- Pt2Se3 [C2/m]: r²SCAN density 9.34 g/cm³, energy above competing phases 158 meV/atom, cohesive energy 4.06 eV/atom, states at Fermi level 0.20 per eV per atom
- LiTi2N3 [Immm]: r²SCAN density 4.31 g/cm³, energy above competing phases -18 meV/atom, cohesive energy 5.83 eV/atom
- Pb15Ti16SnO48 [P4mm]: r²SCAN density 7.44 g/cm³, energy above competing phases 7 meV/atom, cohesive energy 5.75 eV/atom
- Sb–Te–Se glass (59 at.% Sb, 23 at.% Te and 18 at.% Se): r²SCAN+rVV10 (remark: a learned potential made the glass) density 5.86 g/cm³
- amorphous Si38Ge28Te34: r²SCAN+rVV10 (remark: a learned potential made the glass) density 4.449 g/cm³, Young's modulus 45.511 GPa, mean coordination 3.333, mean bond length 2.500 Å, formation energy 0.112 eV/atom
- Ca2Al2GeO7 [P-421m]: r²SCAN density 3.44 g/cm³, energy above competing phases 39 meV/atom, cohesive energy 5.91 eV/atom
- lanthanum indium gallium oxide (LaInGa₂O₆) [Pbca, no. 61]: r²SCAN density 6.12 g/cm³, energy above competing phases 16 meV/atom, cohesive energy 5.37 eV/atom
- amorphous As7S73Te20: r²SCAN+rVV10 (remark: a learned potential made the glass) density 3.174 g/cm³, Young's modulus 13.380 GPa, mean coordination 2.143, mean bond length 2.292 Å, formation energy 0.094 eV/atom
- amorphous Hf95Si5 oxide: r²SCAN+rVV10 (remark: a learned potential made the glass) density 9.01 g/cm³
- Li₄O₆ [Cc, no. 9]: r²SCAN (remark: elastically unstable) density 2.22 g/cm³
- intermetallic Nb₄W₅ [I4/mmm, no. 139]: r²SCAN density 14.28 g/cm³, energy above competing phases 19 meV/atom, cohesive energy 7.33 eV/atom, states at Fermi level 0.52 per eV per atom
- Mg₅P₂Si [Cc, no. 9]: r²SCAN+rVV10 density 2.04 g/cm³, energy above competing phases 36 meV/atom, cohesive energy 3.17 eV/atom
- non-crystalline Co–Fe–B (52 at.% Co, 33 at.% Fe and 15 at.% B): r²SCAN (remark: a learned potential made the glass) density 8.07 g/cm³
- nickel zinc germanide (Ni₆ZnGe) [P-6m2, no. 187]: r²SCAN density 9.213 g/cm³, mean distance to the nearest neighbour 2.483 Å, lattice constant a 5.016 Å, lattice constant c 4.055 Å, mean distance from the Ge site to its 12 nearest neighbours 2.505 Å
- Y13N15 [P4/nmm]: r²SCAN density 5.33 g/cm³, energy above competing phases 24 meV/atom, cohesive energy 6.28 eV/atom
- amorphous Al60Zn27P13 oxide: r²SCAN+rVV10 (remark: a learned potential made the glass) density 3.45 g/cm³
- non-crystalline Cu–Zr–Si (70 at.% Cu, 18 at.% Zr and 12 at.% Si): r²SCAN (remark: a learned potential made the glass) density 7.73 g/cm³
- KPtGa4Ge2 [R-3m]: r²SCAN+rVV10 density 6.31 g/cm³, energy above competing phases 62 meV/atom, cohesive energy 3.72 eV/atom, states at Fermi level 0.29 per eV per atom
- barium nitride [Ia-3, no. 206], ISPIN = 1: r²SCAN density 5.30 g/cm³, cohesive energy 3.65 eV/atom; vs experiment: Ba3N2 (phase not stated): density 4.783 g/cm³ (298 K)
- HfS₂SeTl₂ [P2₁/m, no. 11]: r²SCAN+rVV10 density 7.80 g/cm³, energy above competing phases -6 meV/atom, cohesive energy 4.51 eV/atom
- Ge₂KN₃ [Cmc2₁, no. 36]: r²SCAN density 4.80 g/cm³, energy above competing phases -69 meV/atom, cohesive energy 4.09 eV/atom
- intermetallic Hf₃MoAl₂ [P-3m1, no. 164]: r²SCAN density 10.27 g/cm³, energy above competing phases 8 meV/atom, cohesive energy 5.69 eV/atom, states at Fermi level 0.22 per eV per atom
- strontium scandium indium antimonide (Sr₃ScInSb₄) [Pnnm, no. 58]: r²SCAN density 5.01 g/cm³, energy above competing phases 39 meV/atom, cohesive energy 3.49 eV/atom
- O₆Si₂Ti [C2, no. 5]: r²SCAN density 2.58 g/cm³, energy above competing phases 53 meV/atom, cohesive energy 6.52 eV/atom